Calculated properties

Bi3AlO6 (R3) / r²SCAN+rVV10 / cell volume V (hexagonal axes, 30 atoms): 417.6 Å³ / volume per atom: 13.92 Å³
CdCl₄K₂ (C2/m, No. 12) / PBEsol+D3(BJ) / cell volume V (14 atoms): 339.7 Å³
Ra₃Se₄Sr (Cmmm, No. 65) / PET-MAD-S 1.6 (machine-learned potential) / cell volume V (Z = 2): 604.6 Å³ / volume per atom: 37.79 Å³
GaO₆SbTi (P4₂nm, No. 102) / r²SCAN+rVV10 / cell volume V: 190.4 Å³ / number of formula units Z: 2
Lu₃N₄Ta (Cmmm, No. 65) / PET-OMAD-S (machine-learned potential) / cell volume V (Z = 2): 191.0 Å³
CHf₂Se (R3m, No. 160) / HSE03 / cell volume V (hexagonal axes): 189.3 Å³ / number of atoms in the cell: 12
Ir₂Te₃ (Pbcn, No. 60) / r²SCAN / cell volume V: 449.8 Å³ / number of formula units Z: 4
C₈Hf₂InSbZr₇ (P6̄m2, No. 187) / r²SCAN / cell volume V: 568.5 Å³ / number of formula units Z: 2 / volume per atom: 14.96 Å³
BeSe₂Te₃Zn₄ (Cm, No. 8) / HSE06 / cell volume V: 503.5 Å³ / number of atoms in the cell: 20
AuSbTe₃ (R3̄m, No. 166) / r²SCAN+rVV10 / cell volume V (hexagonal axes, Z = 24): 3406 Å³ / volume per atom: 28.38 Å³
SrW5Si3 (I4/mmm) / r²SCAN / cell volume V: 641.2 Å³ / number of formula units Z: 4
Mo₅V₄ (I4/mmm, No. 139) / r²SCAN+SOC / cell volume V: 260.6 Å³ / number of atoms in the cell: 18
Ga5Ge2Bi (C2/m) / r²SCAN / cell volume V: 4136 Å³ / number of formula units Z: 20
ClF₆H₂K (P1̄, No. 2) / HSE06 / cell volume V: 154.8 Å³ / number of formula units Z: 1
H₄Lu₃O₄ScSe₄ (Cm, No. 8) / HSE06 / cell volume V (Z = 2): 500.8 Å³ / volume per atom: 15.65 Å³
Ag₆Cu (R3̄, No. 148) / PET-MAD-S 1.6 (machine-learned potential) / cell volume V (hexagonal axes): 348.8 Å³ / number of formula units Z: 3
ScGaV2O8 (P-1) / PET-OMAD-S (machine-learned potential) / cell volume V (24 atoms): 243.0 Å³
ordered HgS₀.₂₅Se₀.₇₅ (Pmm2, No. 25) / r²SCAN / cell volume V (8 atoms): 229.1 Å³
As₂BrClPb₄ (P2/m, No. 10) / SevenNet-l3i5 (machine-learned potential) / cell volume V: 243.2 Å³ / number of formula units Z: 1
cubic perovskite lead hafnate / PBE / cell volume V: 72.30 Å³ / number of formula units Z: 1
Si₂TaV (R3̄m, No. 166) / PET-MAD-S 1.6 (machine-learned potential) / cell volume V (hexagonal axes, 12 atoms): 186.5 Å³
ZrGeSiO6 (P2) / PBE / cell volume V (Z = 1): 168.4 Å³ / volume per atom: 18.71 Å³
MoTaW₂ (P4/mmm, No. 123) / PBEsol / cell volume V: 64.08 Å³ / number of formula units Z: 1 / volume per atom: 16.02 Å³
C₃HfY₂ (C2/m, No. 12) / PBEsol / cell volume V: 173.9 Å³ / number of formula units Z: 2
Au₃Na₅O₄ (I4/mmm, No. 139) / PBE / cell volume V (Z = 2): 393.1 Å³ / volume per atom: 16.38 Å³
ZnP2O6 (I-42m) / PBE / cell volume V: 697.3 Å³ / number of formula units Z: 4
BaCaOS (P6₃mc, No. 186) / r²SCAN / cell volume V: 207.6 Å³ / number of atoms in the cell: 8
vanadium dioxide(R) / PBEsol / cell volume V: 58.40 Å³ / number of formula units Z: 2
FeB-type zirconium monosilicide / r²SCAN / cell volume V: 141.3 Å³ / number of atoms in the cell: 8
ordered H₂Mg₀.₅Zn₀.₅O₂ (C2/m, No. 12) / r²SCAN+D3(BJ) / cell volume V (20 atoms): 157.2 Å³ / volume per atom: 7.860 Å³
LuO₂ (C2/m, No. 12) / PBEsol / cell volume V (Z = 4): 143.4 Å³
LaLuO₆Y₂ (Pm, No. 6) / PBE / cell volume V (Z = 1): 143.6 Å³